{"formula": "Br|Ge4Si2|Br with 20×10¹² electrons per cm²", "xc": "VASP (PBE, rigid bands)", "Stark shift of E_g [meV]": 156, "t_CET [nm]": 1.52}
{"formula": "H|Si1Ge3|Cl at +0.25% strain with 12.5×10¹² holes per cm²", "xc": "VASP (PBE, rigid bands)", "Stark shift of E_g [meV]": -112}
{"formula": "H|Si3|H at −2% strain with 19.5×10¹² electrons per cm²", "xc": "VASP (PBE, rigid bands)", "Stark shift of E_g [meV]": -14}
{"formula": "F|Ge2|F at +1.5% strain with 15×10¹² electrons per cm²", "xc": "Quantum ESPRESSO (PBE, charged gate)", "Stark shift of E_g [meV]": -10}
{"formula": "H|Ge1Si1|F at −3% strain with 6×10¹² holes per cm²", "xc": "Our DFT code (LDA, rigid bands)", "Stark shift of E_g [meV]": 22}
{"formula": "Br/Si2/Br at −1.5% strain and a hole density of 2×10¹³ cm⁻²", "xc": "Our DFT code (LDA, charged gate)", "Stark shift of E_g [meV]": -7}